Calculated properties

Formula; Space group; Theory; Result
YAl2; Fd-3m; PBE+SOC; density of states within about 0.2 eV of the Fermi energy 0.588 states/eV per atom
Hf2TiC3; P-3m1; DFT-r2SCAN; "elastic stiffness constant C33 489.1 GPa; elastic stiffness constant C44 191.4 GPa; intraband plasma frequency ωp (isotropic average) 3.722 eV; in-plane Drude plasma frequency 3.696 eV; Drude plasma frequency for light polarized along c 3.774 eV; direction-averaged ρλ 25.99 10⁻¹⁶ Ω m²"